Task: estimate the r²SCAN + spin-orbit coupling result for MgB4 (Pnma) (remark: The undoped crystal's own electrons and holes change the coefficient by 10 μV/K or more up to 10¹⁸ per cm³ at 600 K and up to 10¹⁹ at 900 K, and the second set's often at heavier doping and lower temperature too. Those values hang on the gap, and on giving electrons and holes the same relaxation time. r2SCAN usually makes a gap too narrow. HSE06 gives these bands a gap of 0.67 eV).
Answer: σc/τ (undoped, 300 K) 0.00038 ×10¹⁸ per Ω m s, σc/τ (undoped, 600 K) 0.070 ×10¹⁸ per Ω m s and σc/τ (undoped, 900 K) 0.49 ×10¹⁸ per Ω m s

Task: estimate the r²SCAN+U result for GdWO4Br (P-1).
Answer: average volume per atom 18.3 Å³ per atom

Experiment gives NaGaO2 (Pna21) a density of 3.91 g/cm³ (β-NaFeO2 type).
Task: estimate the DFT-r2SCAN result for beta-NaGaO2.
Answer: energy above the convex hull 0.0 meV per atom, E_coh per atom 4.46 eV per atom and mass density 3.95 g/cm^3

Q: What does DFT-r2SCAN give for Ti5Ta5N8 (P63/mmc)?
A: The modulus of rigidity is 159 GPa and the Young's modulus (Y) is 405 GPa.